[r2SCAN+rVV10] triclinic C11H11Cl4N3OPd [P-1, #2]: mean electron effective mass = 5.10 electron masses
[r2SCAN] tetragonal CoSc2 [I4/mmm, #139]: shear modulus = 48.6 GPa, Young's modulus = 120 GPa, Poisson ratio = 0.24, density = 4.31 g/cm³, hydrostatic bulk modulus = 75.4 GPa, universal anisotropy index = 0.16